bismuth aluminum oxide BiAlO3 (R-3c, No. 167) | SevenNet-0 (machine-learned potential) | conventional cell volume (hexagonal axes, Z = 6) 330.1 Å³
Cu3BaSbO5 (C2/m, No. 12) | r2SCAN meta-GGA | unit cell volume 1194 Å³ | number of atoms in the cell 80